Q: What does r²SCAN give for Sc5Al3C4 (P4/mbm, No. 127)?
A: The elastic constant (C11) is 214 GPa, the elastic constant (C12) is 75.4 GPa, the elastic constant (C13) is 70.4 GPa, the elastic constant (C33) is 277 GPa, the elastic constant (C44) is 105 GPa and the elastic constant (C66) is 79.7 GPa.